With DFT (r2SCAN), we obtain for Mn3Al10 (P63/mmc) a highest phonon frequency of 436 cm-1, a mean phonon frequency of 249 cm-1, a Debye temperature of the mean phonon frequency of 478 K, a widest phonon gap of 27 cm-1, a zero point energy of 46.3 meV/atom and an isochoric specific heat at 298 K of 0.657 J/(g K).